First-principles data

KLaTi2O6 [I-42m]
functional: PET-OMat-S (machine-learned potential)
cell volume (20 atoms): 243.0 Å³
volume per atom: 12.15 Å³

Mg2SnHgO4 [R3m]
functional: PBE+D3(BJ)
cell volume (hexagonal axes): 354.4 Å³
number of atoms in the cell: 24

Ga4As2N3Sb3 [Cm]
functional: r2SCAN
cell volume: 489.8 Å³
number of atoms in the cell: 24

Sc2ZrN3 [Immm]
functional: HSE06
cell volume (Z = 2): 137.5 Å³

OsFeNi2B4 [Pm]
functional: PET-OMat-S (machine-learned potential)
cell volume (8 atoms): 68.43 Å³

TiRuIrAl [F-43m]
functional: rev-vdW-DF2
cell volume (Z = 4): 224.1 Å³
volume per atom: 14.01 Å³

Zr4RuRh [P4/mmm]
functional: PET-OMat-S (machine-learned potential)
cell volume (6 atoms): 115.7 Å³
volume per atom: 19.28 Å³

Ga4SeS3 [Cm]
functional: SevenNet-0+D3(BJ) (machine-learned potential)
cell volume (16 atoms): 358.9 Å³

Te2MoO9 [Cmmm]
functional: PBE
cell volume: 373.8 Å³
number of atoms in the cell: 24

TiTe5 [Cmcm]
functional: r2SCAN+rVV10
cell volume: 766.6 Å³
number of formula units Z: 4

ZnHg3S2Te2 [R3m]
functional: r2SCAN+rVV10
cell volume (hexagonal axes): 681.4 Å³
number of formula units Z: 3

PbCdSeS [I-4m2]
functional: r2SCAN
cell volume: 398.9 Å³
number of atoms in the cell: 16

SrCu3Ge2 [C2/m]
functional: r2SCAN
cell volume (24 atoms): 423.7 Å³
volume per atom: 17.65 Å³

TiRhNiAl [F-43m]
functional: optB88-vdW
cell volume (Z = 4): 217.7 Å³

BaSrCaRuO6 [F-43m]
functional: HSEsol
remark: not the ground state
cell volume (40 atoms): 546.1 Å³

Na3SbO3 [I-43m]
functional: r2SCAN
cell volume: 847.8 Å³
number of atoms in the cell: 56
volume per atom: 15.14 Å³